Formula  Space group  Case  Functional  Fröhlich scattering rate for holes in the pristine material at 600 K [per ps]  AMSET thermopower at 600 K for 10¹⁹ cm⁻³ hole doping [μV K⁻¹]
tetragonal MgSb₂  I4₁22  temperature: 600, bands: hse06, carriers: holes, doping: 19  AMSET without the carriers' screening of phonons (r2SCAN's bands fitted to HSE06's, with spin-orbit coupling)  54.1  437